Calculated properties

Li2VO2(PO4) (space group Pna2_1, No. 33), conduction electrons by HSE06 with spin–orbit coupling (remark: The electrons are so heavy that they may hop rather than move in bands, which the calculation assumes) -> Seebeck coefficient at 900 K (doping 1e+18 per cm³) -824 μV/K, Seebeck coefficient at 900 K (doping 1e+19 per cm³) -625 μV/K, Seebeck coefficient at 900 K (doping 1e+20 per cm³) -427 μV/K, Seebeck coefficient at 900 K (doping 1e+21 per cm³) -227 μV/K
beta-K2Te2 (space group P6_3/mmc, No. 194), free holes by HSE06 with spin–orbit coupling -> Seebeck coefficient at 900 K (doping 1e+18 per cm³) 596 μV/K, Seebeck coefficient at 900 K (doping 1e+19 per cm³) 403 μV/K, Seebeck coefficient at 900 K (doping 1e+20 per cm³) 216 μV/K
SrF4 (space group C2/m, No. 12), conduction electrons by r²SCAN with spin–orbit coupling (remark: The electrons are so heavy that they may hop rather than move in bands, which the calculation assumes) -> Seebeck coefficient at 900 K (doping 1e+18 per cm³) -895 μV/K, Seebeck coefficient at 900 K (doping 1e+19 per cm³) -696 μV/K, Seebeck coefficient at 900 K (doping 1e+20 per cm³) -498 μV/K, Seebeck coefficient at 900 K (doping 1e+21 per cm³) -297 μV/K
zircon-type LuVO4 (space group I4_1/amd, No. 141), conduction electrons by r²SCAN with spin–orbit coupling -> Seebeck coefficient at 900 K (doping 1e+18 per cm³) -664 μV/K, Seebeck coefficient at 900 K (doping 1e+19 per cm³) -466 μV/K, Seebeck coefficient at 900 K (doping 1e+20 per cm³) -272 μV/K, Seebeck coefficient at 900 K (doping 1e+21 per cm³) -106 μV/K
Ba6TeSe2S3 (space group C2/m, No. 12), conduction electrons by r²SCAN with spin–orbit coupling -> Seebeck coefficient at 900 K (doping 1e+18 per cm³) -641 μV/K, Seebeck coefficient at 900 K (doping 1e+19 per cm³) -443 μV/K, Seebeck coefficient at 900 K (doping 1e+20 per cm³) -250 μV/K, Seebeck coefficient at 900 K (doping 1e+21 per cm³) -87 μV/K
LiGaO2 (space group Pna21), holes by HSE06 with spin–orbit coupling -> Seebeck coefficient at 900 K (doping 1e+18 per cm³) 805 μV/K, Seebeck coefficient at 900 K (doping 1e+19 per cm³) 607 μV/K, Seebeck coefficient at 900 K (doping 1e+20 per cm³) 410 μV/K, Seebeck coefficient at 900 K (doping 1e+21 per cm³) 224 μV/K
γ0-Li2MgSiO4, free holes by HSE06 with spin–orbit coupling (remark: The holes are so heavy that they may hop rather than move in bands, which the calculation assumes) -> Seebeck coefficient at 900 K (doping 1e+18 per cm³) 846 μV/K, Seebeck coefficient at 900 K (doping 1e+19 per cm³) 648 μV/K, Seebeck coefficient at 900 K (doping 1e+20 per cm³) 450 μV/K, Seebeck coefficient at 900 K (doping 1e+21 per cm³) 251 μV/K
BaLaAgTe2Se (space group Cmcm, No. 63), free holes by r²SCAN with spin–orbit coupling -> Seebeck coefficient at 900 K (doping 1e+18 per cm³) 646 μV/K, Seebeck coefficient at 900 K (doping 1e+19 per cm³) 452 μV/K, Seebeck coefficient at 900 K (doping 1e+20 per cm³) 260 μV/K, Seebeck coefficient at 900 K (doping 1e+21 per cm³) 101 μV/K
TbRhSi3 (space group I4mm), holes by r²SCAN with spin–orbit coupling (remark: The undoped crystal's own electrons and holes change the coefficient by 10 μV/K or more up to 10²¹ per cm³ at 300 K, up to 10²¹ at 600 K and up to 10²¹ at 900 K, and the second set's often at heavier doping and lower temperature too. Those values hang on the overlap, and on giving electrons and holes the same relaxation time. In the DFT code and without spin-orbit coupling, HSE06 gives these bands no gap) -> Seebeck coefficient at 900 K (doping 1e+18 per cm³) 5 μV/K, Seebeck coefficient at 900 K (doping 1e+19 per cm³) 5 μV/K, Seebeck coefficient at 900 K (doping 1e+20 per cm³) 5 μV/K, Seebeck coefficient at 900 K (doping 1e+21 per cm³) 5 μV/K
wurtzite ZnSe, conduction electrons by r²SCAN with spin–orbit coupling -> Seebeck coefficient at 900 K (doping 1e+18 per cm³) -380 μV/K, Seebeck coefficient at 900 K (doping 1e+19 per cm³) -194 μV/K, Seebeck coefficient at 900 K (doping 1e+20 per cm³) -66 μV/K
Y2ZnS4 (space group Pnma), electrons by HSE06 with spin–orbit coupling -> Seebeck coefficient at 900 K (doping 1e+18 per cm³) -704 μV/K, Seebeck coefficient at 900 K (doping 1e+19 per cm³) -506 μV/K, Seebeck coefficient at 900 K (doping 1e+20 per cm³) -310 μV/K, Seebeck coefficient at 900 K (doping 1e+21 per cm³) -129 μV/K
MgCd2ZnTe4 (space group I-4), electrons by HSE06 with spin–orbit coupling -> Seebeck coefficient at 900 K (doping 1e+18 per cm³) -384 μV/K, Seebeck coefficient at 900 K (doping 1e+19 per cm³) -198 μV/K, Seebeck coefficient at 900 K (doping 1e+20 per cm³) -85 μV/K
CaGe2O5 (space group Pbam, No. 55), conduction electrons by r²SCAN with spin–orbit coupling -> Seebeck coefficient at 900 K (doping 1e+18 per cm³) -495 μV/K, Seebeck coefficient at 900 K (doping 1e+19 per cm³) -300 μV/K, Seebeck coefficient at 900 K (doping 1e+20 per cm³) -126 μV/K
Cu2HgGeTe2Se2 (space group C2, No. 5), free holes by r²SCAN with spin–orbit coupling (remark: The undoped crystal's own electrons and holes change the coefficient by 10 μV/K or more up to 10¹⁹ per cm³ at 300 K, up to 10²⁰ at 600 K and up to 10²⁰ at 900 K, and the second set's often at heavier doping and lower temperature too. Those values, of which some even have their sign reversed, hang on the overlap, and on giving electrons and holes the same relaxation time. r2SCAN can close a real gap. HSE06 gives these bands a gap of 0.34 eV) -> Seebeck coefficient at 900 K (doping 1e+18 per cm³) -61 μV/K, Seebeck coefficient at 900 K (doping 1e+19 per cm³) -49 μV/K, Seebeck coefficient at 900 K (doping 1e+20 per cm³) 76 μV/K, Seebeck coefficient at 900 K (doping 1e+21 per cm³) 123 μV/K
Li2O2 (space group Pnma, No. 62), free holes by r²SCAN with spin–orbit coupling -> Seebeck coefficient at 900 K (doping 1e+18 per cm³) 816 μV/K, Seebeck coefficient at 900 K (doping 1e+19 per cm³) 618 μV/K, Seebeck coefficient at 900 K (doping 1e+20 per cm³) 420 μV/K, Seebeck coefficient at 900 K (doping 1e+21 per cm³) 228 μV/K
AgZn2GaSe4 (space group Pm), electrons by HSE06 with spin–orbit coupling -> Seebeck coefficient at 900 K (doping 1e+18 per cm³) -281 μV/K, Seebeck coefficient at 900 K (doping 1e+19 per cm³) -199 μV/K, Seebeck coefficient at 900 K (doping 1e+20 per cm³) -78 μV/K